r2SCAN+rVV10 run on amorphous Sn54Hf26Si12W8 oxide (remark: a learned potential made the glass) finished: density = 6.66 g/cm³